## MgSc2CAs (space group P4/mmm, #123)
HSE06 results
cell volume V (Z = 1): 83.85 Å³

## Cd2Hg2Se3Te (space group R3m)
PBEsol results
unit cell volume (hexagonal axes): 717.8 Å³
number of atoms in the cell: 24
volume per atom: 29.91 Å³

## LaBr2I (space group R-3m, #166)
rVV10 results
unit cell volume (hexagonal axes): 821.3 Å³
number of formula units Z: 6

## Rh3Cd (space group P63/mmc, #194)
PBEsol results
volume of the unit cell: 117.7 Å³
number of formula units Z: 2
volume per atom: 14.72 Å³

## La2YAlO6 (space group P-6m2, #187)
r2SCAN results
unit cell volume: 151.7 Å³
number of formula units Z: 1
volume per atom: 15.17 Å³

## indium monotelluride (space group P63/mmc, #194)
rev-vdW-DF2 results
volume of the unit cell (8 atoms): 297.8 Å³

## Sc3Mg2Pd3 (space group P63/mcm, #193)
r2SCAN results
volume of the unit cell (Z = 2): 299.7 Å³

## Bi3Te2S2 (space group C2/m, #12)
OFR2 results
conventional cell volume (Z = 2): 451.7 Å³

## Pt3In (space group Cmmm)
rev-vdW-DF2 results
unit cell volume: 131.6 Å³
number of atoms in the cell: 8

## Ba2TiNbO6 (space group P4/mmm, #123)
PBEsol results
unit-cell volume: 130.4 Å³
number of atoms in the cell: 10
volume per atom: 13.04 Å³

## C12H32N2O20P4Sn6 (space group P-1, #2)
r2SCAN+rVV10 results
unit cell volume: 779.0 Å³
number of formula units Z: 1
volume per atom: 10.25 Å³

## HfTiW2Mo2 (space group Imm2)
WC results
cell volume V: 208.3 Å³
number of atoms in the cell: 12
volume per atom: 17.36 Å³